At the DFT-r2SCAN level, a (0 1 0) slab of orthorhombic HfNiP (Pnma) (5.5 Å thick layer) shows a vacuum work function of 4.13 eV. According to DFT-HSE06, orthorhombic YRhO₃ (Pnma) has a magnetic moment per atom of 0.00 μB per atom. At the DFT-r2SCAN level, monoclinic Pd₁₆ZnSi₁₅ (Cm) shows a magnetic moment per atom of 0.00 μB per atom. At the DFT-r2SCAN level, tetragonal Y₂ZrPd₉ (P4/mmm) shows a D(EF) of 0.24 per eV per atom. According to r2SCAN+rVV10, triclinic C₄₀H₂₈CuN₂O₆ (P1̄) has a magnetic polarization J of 0.016 T. According to r2SCAN+rVV10, monoclinic KCeCuCl₆ (C2/c) has an E_form of -1.95 eV atom⁻¹. At the DFT-r2SCAN level, monoclinic AgAu₄Zn (C2/m) shows an interband part of Im ε(ω) at a photon energy of 3 eV of 7.2 and an interband part of Im ε(ω) at a photon energy of 5 eV of 4.3. According to DFT-r2SCAN, Mg on Hf's site next to Ta on Hf's site in monoclinic HfO2 (P21/c) (remark: the host may rearrange around Mg_Hf–Ta_Hf(+1)) has an association energy ((Mg_Hf–Ta_Hf)⁺¹ from Mg_Hf⁰ + Ta_Hf⁺¹, isolated defects minus complex) of 0.19 eV. At the DFT-r2SCAN level, orthorhombic Sr₃Rh₃Zn (Cmcm) shows a Zn-site Vzz of 8.39 ×10²¹ V/m², an EFG asymmetry parameter η at the Zn site of 0.92, an absolute value of the nuclear quadrupole coupling constant of zinc of 24.7 MHz and a highest ν_NQR(Zn) of 6.63 MHz. At the DFT-HSE06 level, In substituting for Zn next to a Zn monovacancy in cubic ZnSe (remark: the host may rearrange around In_Zn–v_Zn(+1); shallow levels aren't counted) shows a highest stable charge state of 1 e. According to DD-RSH-CAM, a P monovacancy in monoclinic Ca₃Ge₂P₄ (P2₁/c) (4e (0.0, 0.56, 0.75)) (remark: further charges may be stable) has a (+1/0) charge transition level above the VBM of 1.43 eV and a (+1/0) charge transition level below the CBM of 0.04 eV. According to DFT-r2SCAN, monoclinic MgSnO₃ (P2₁/m) (-1.6% axial strain in the [010] direction) has a calculated smallest direct gap of 3.155 eV.